Q: What does DFT (r2SCAN) give for ReSbO6 in P2_1/m?
A: The E_form is -1.50 eV atom⁻¹.

Q: What does r²SCAN+rVV10 with HSE06 band edges give for a H_i center in SrAu2SnSe4 in I222 (under the most favorable growth conditions for the defect)?
A: The midgap formation energy is 1.13 eV.

Q: What does DFT (r2SCAN) give for MnSc2S4 in C2/m?
A: The heat capacity per unit mass at constant volume and 298 K is 0.579 J/g·K.

Q: What does DFT (r2SCAN) give for Tb2NpN4 in Pbam?
A: The m_h* along a is 4.6 m_e and the hole effective mass along the b axis is 4.8 m_e.

Q: What does HSE06 with spin–orbit coupling give for holes in the valence band of TRHSe in C2/c (remark: The holes are so heavy that they may hop rather than move in bands, which the calculation assumes)?
A: The S at carrier concentration 1e+18 cm⁻³ and T = 900 K is 847 μV/K, the S at carrier concentration 1e+19 cm⁻³ and T = 900 K is 649 μV/K, the S at carrier concentration 1e+20 cm⁻³ and T = 900 K is 450 μV/K and the S at carrier concentration 1e+21 cm⁻³ and T = 900 K is 254 μV/K.

Task: estimate the DFT (r2SCAN) result for Y3Pd2AgIn3 in P-62m.
Answer: R(450 nm) 47 %, R(550 nm) 54 %, R(633 nm) 54 % and R(650 nm) 53 %

Task: estimate the r²SCAN+rVV10 result for Rb2Mg2SeS2 in C2/m.
Answer: nearest-neighbour bond length d(Mg–Se) 2.48 Å, nearest-neighbour bond length d(Mg–S) 2.49 Å and nearest-neighbour bond length d(Rb–Se) 3.32 Å

Q: What does DFT (r2SCAN) give for ScRuAl in Pnma?
A: The bare Drude plasma energy is 3.98 eV, the smallest eigenvalue of the unscreened plasma frequency tensor is 3.27 eV, the first (lowest) plasmon energy is 16.02 eV, the opaque-surface solar absorptance α_sol is 40 %, the luminous transmittance T_lum for a 10 nm thin film is 18 % and the width of the hyperbolic frequency range is 0.00 eV.

Q: What does r²SCAN+rVV10 give for C6H6B2O4F2 in P-1?
A: The energy above hull (E_hull) is 270 meV/atom, the crystal binding energy relative to isolated atoms is 5.25 eV atom⁻¹ and the theoretical density is 1.90 g/cc.

Q: What does DFT (r2SCAN) give for ZrCu4Ag in F-43m?
A: The E_form is -0.16 eV atom⁻¹.

Task: estimate the DFT (r2SCAN) result for Eu3Ga2 in C2/c.
Answer: bare Drude plasma energy 1.36 eV, smallest eigenvalue of the unscreened plasma frequency tensor 1.07 eV, first (lowest) plasmon energy 11.39 eV, plasmonic quality factor −ε_1/ε_2 at 633 nm 0.19, opaque-surface solar absorptance α_sol 47 % and luminous transmittance T_lum for a 10 nm thin film 36 %

Task: estimate the DFT (r2SCAN) result for TlKS in Pnma.
Answer: volume 30.5 Å³ per atom

Task: estimate the r²SCAN+rVV10 shifted to the HSE06 gap result for AuGa5Te8 in P-42m.
Answer: n(0) 3.26, electronic contribution to the dielectric constant 10.6, refractive index n (λ = 589 nm) 3.62, birefringence in the long-wavelength limit 0.072, birefringence value (Δn) at λ = 589 nm 0.528 and energy at which direct absorption first reaches 1 per micrometre 1.13 eV

Q: What does r²SCAN+U give for NaMn6(P3O10)(P2O7)2 in P2_1/m?
A: The elastic tensor component C44 is 29.6 GPa, the elastic tensor component C55 is 53.1 GPa, the elastic tensor component C66 is 35.1 GPa, the elastic tensor component C15 is 0.5 GPa, the elastic tensor component C25 is 12.1 GPa and the elastic tensor component C35 is -6.0 GPa.

Task: estimate the r²SCAN with HSE06 band edges result for S vacancy in Sr(SCN)2 in C2/c (in equilibrium with the phases into which the crystal would decompose) (remark: further charges may be stable).
Answer: formation energy E_f of the defect with charge 0 for a Fermi level at the top of the valence band 1.51 eV

Task: estimate the DFT (r2SCAN) result for RbYTe2 in P63/mmc.
Answer: calculated bandgap 1.74 eV

Q: What does DFT (r2SCAN) give for Ba2Cu7(AsO4)6 in P-1?
A: The rms displacement of As along the a axis at 298 K is 0.074 Å, the u_rms(As) along b at 298 K is 0.078 Å, the u_rms,∥c(As, 298 K) is 0.071 Å, the rms displacement of O along the a axis at 298 K is 0.098 Å, the u_rms(O) along b at 298 K is 0.107 Å and the u_rms,∥c(O, 298 K) is 0.094 Å.

Task: estimate the DFT (r2SCAN) result for La3AgGeS7 in P63.
Answer: valence-band hole effective mass within the ab plane 1.3 m_e and c-axis hole effective mass 4.7 m_e

Q: What does DFT (r2SCAN) give for Sc4Ni3C5 in C2/m?
A: The interband ε_2 at 3 eV is 10 and the interband ε_2 at 5 eV is 7.0.

Task: estimate the hybrid DFT (HSE06) result for the Ge_La–V_O center in hexagonal lanthanum(III) oxide.
Answer: (+3/+1) level relative to the valence band maximum 2.87 eV, (+3/+1) level's depth below the conduction band minimum 2.43 eV, (+1/-1) level relative to the valence band maximum 4.08 eV, (+1/-1) level's depth below the conduction band minimum 1.22 eV, (-1/-3) level relative to the valence band maximum 4.29 eV and (-1/-3) level's depth below the conduction band minimum 1.01 eV

Task: estimate the DFT (r2SCAN) result for calcium yttrium oxoborate in Cm (calculated at 300 K).
Answer: upper cut-off frequency enclosing 90% of the integrated spectral thermal conductivity κ(ω) 282 1/cm

Q: What does DFT (r2SCAN) give for NaTlSnF6 in P312?
A: The E_form is -2.68 eV atom⁻¹.

Q: What does r²SCAN+rVV10 give for face-centered cubic Rh (100) on an orthorhombic CaSnO3 (100) substrate?
A: The shortest film–substrate distance is 2.01 Å and the interface dipole potential step ΔV is 0.355 eV.

Q: What does r²SCAN+SOC give for BaCuSn in C2/m?
A: The E_form is -0.47 eV atom⁻¹.

Task: estimate the DFT (r2SCAN) result for ScRhGaAl4 in P4/mmm.
Answer: Drude plasma frequency 4.91 eV, rms Fermi velocity ⟨v_F²⟩^(1/2) 7.43 ×10⁵ m/s, interconnect figure of merit ρλ 15.6 ×10⁻¹⁶ Ω m², lowest plasma frequency ω_p 4.16 eV, max. plasma freq. 5.25 eV and ρ_0λ along the best axis 13.7 ×10⁻¹⁶ Ω m²

Q: What does DD-r²SCANH give for barium monotelluride in P6_3/mmc?
A: The calculated bandgap is 2.45 eV.

Task: estimate the r²SCAN+rVV10 result for La2TeI2 in R-3m.
Answer: La-projected mean phonon frequency 96 1/cm, Te-projected mean phonon frequency 122 1/cm and I-projected mean phonon frequency 75 1/cm

Task: estimate the DFT (r2SCAN) result for Fe2Pt5Zn in I4/mmm (spins alternating (100) planes).
Answer: density of states N(E) averaged over approximately E_F ± 0.4 eV 0.552 states/eV per atom, highest spin moment of any atom 3.385 μ_B and energy difference E − E(FM start) 50.97 meV per Fe atom

Q: What does DFT (r2SCAN) give for Ca2Pt12Ge7 in P-3?
A: The average partial charge on calcium by Bader partitioning is 1.45 e, the average partial charge on platinum by Bader partitioning is -0.59 e and the average partial charge on germanium by Bader partitioning is 0.60 e.

Q: What does r²SCAN with spin–orbit coupling give for stannite-type copper zinc tin sulphide (remark: The undoped crystal's own electrons and holes change the coefficient by 10 μV/K or more up to 10¹⁹ per cm³ at 600 K and up to 10²⁰ at 900 K, and the second set's often at heavier doping and lower temperature too. Those values, of which some even have their sign reversed, hang on the gap, and on giving electrons and holes the same relaxation time. r2SCAN usually makes a gap too narrow. HSE06 gives these bands a gap of 1.16 eV)?
A: The intrinsic carrier concentration at 300 K is 1.2e+16 cm^-3, the intrinsic carrier concentration at 600 K is 9.7e+17 cm^-3 and the intrinsic carrier concentration at 900 K is 6.4e+18 cm^-3.

Q: What does DFT (r2SCAN) give for CaPd(CO3)2 in R-3 (at 300 K)?
A: The lattice thermal conductivity is 5.6 W/(m·K), the κ_lat without phonon-isotope scattering is 5.6 W/(m·K), the lattice thermal conductivity including grain-boundary scattering (100 nm grains) is 4.0 W/(m·K), the thermal diffusivity of the lattice is 2.4 mm²/s, the C_V/V is 2.31 MJ/(m³ K) and the mode-heat-capacity-weighted average anharmonic linewidth as a percentage of frequency is 1.9.

Task: estimate the hybrid DFT (HSE06) result for the C_O–Ca_Hf center in monoclinic hafnium dioxide (remark: shallow levels aren't counted).
Answer: lowest stable charge state q_min -4 e